Simulation summary

* trigonal Al2BaO8Ti2 in P-3, Zn at the Al position, 1 in 4: HLE16 net spin moment of the cell 1.002 μB, largest spin moment on one atom 0.235 μB
* double perovskite LaMgNaO6Te, vanadium at the Te position, 1 in 4: r2SCAN meta-GGA net spin moment of the cell 1 μB, largest spin moment on one atom 0.481 μB, median energy of the optical transitions 7.226 eV
* orthorhombic Al6GaN7 in Imm2, Si at the Al position (site 3 of 3), 8.33% Si: HSE06 hybrid DFT (remark: doubtful) net spin moment of the cell 0.032 μB, largest spin moment on one atom 0.001 μB
* triclinic AsNbO4 in P-1, Si at the As position, 1 in 6: rVV10 net spin moment of the cell 1 μB, largest spin moment on one atom 0.121 μB
* ferroelectric lithium niobate in R3c, Ge at the Nb position, 1 in 8: DFT (PBEsol) net spin moment of the cell 1 μB, largest spin moment on one atom 0.185 μB
* Pd3In in Pm-3m, Ru substituting for In, 1 in 8: HSE06 hybrid DFT (remark: doubtful) net spin moment of the cell 3.245 μB
* tetragonal magnesium orthogermanate in I41/amd, Ti at the Mg position, 1 in 8: MS-B86bl (remark: doubtful: the moment doesn't fit the electron count, so bands are partly filled on this k-mesh) net spin moment of the cell 1.271 μB, largest spin moment on one atom 1.158 μB
* AgNCO in P21/m, Ge substituting for Ag, 1 in 8: r2SCAN+rVV10 net spin moment of the cell 1 μB, largest spin moment on one atom 0.132 μB